| formula | symmetry | functional | absorption threshold for vertical transitions at α = 1 μm⁻¹ [eV] | calculated absorption onset energy minus bandgap [eV] | absorption threshold for vertical transitions at α = 10 μm⁻¹ [eV] | linear absorption coefficient (direct transitions, 589 nm) [per μm] | ideal solar conversion efficiency of a 0.5 micron thick PV cell without phonon-assisted absorption [%] |
|---|---|---|---|---|---|---|---|
| C14H15N3O3 | P-1 | r2SCAN+rVV10 shifted to the HSE06 gap | 3.28 | 0.17 | 3.37 | 0.00 | 2.4 |
| LiNbO3-type nickel(II) titanate | - | r2SCAN+U shifted to the HSE06 gap | 4.10 | 0.05 | 4.21 | 0.00 | 0.0 |
| Cs2HfIBr5 | I4mm | r2SCAN shifted to the HSE06 gap+SOC | 3.56 | 0.14 | 3.90 | 0.00 | 1.1 |
| ordered K0.5Na0.5MnF3 | Cm | r2SCAN+U shifted to the HSE06 gap | 6.01 | 0.98 | 6.92 | 0.00 | 0.0 |
| ScInW2O8 | P-3m1 | r2SCAN+U shifted to the HSE06 gap | 4.47 | 0.13 | 5.16 | 0.00 | 0.0 |
| CsBaNpO4 | I4mm | r2SCAN shifted to the HSE06 gap | 3.32 | 0.54 | 5.66 | 0.00 | 1.6 |
| Rb2SrCuF6 | I4/mmm | r2SCAN shifted to the HSE06 gap | 5.29 | 0.70 | 6.27 | 0.00 | 0.0 |
| Na2TlUCl6 | R3 | r2SCAN+U shifted to the HSE06 gap | 3.24 | 0.11 | 3.59 | 0.00 | 2.5 |